Within r2SCAN meta-GGA, Ta₆Mo₅Si in Immm, #71 is found to have a first-neighbor distance r(Ta–Mo) of 2.73 Å and a first-neighbor distance r(Ta–Si) of 2.80 Å.
PbYGaCl₆ in P4₂nm, #102 was studied in r²SCAN+rVV10, where its first-neighbor distance r(Y–Cl) equals 2.64 Å, its first-neighbor distance r(Pb–Cl) equals 2.88 Å and its first-neighbor distance r(Ga–Cl) equals 2.92 Å.